First-principles data

formula & space group & theory & average first-shell bond length around the Sn site [angstrom] \\
\hline
monoclinic Sn$_2$H$_2$Cl$_4$ & P2$_1$/c, No. 14 & r2SCAN+rVV10 & 1.700 \\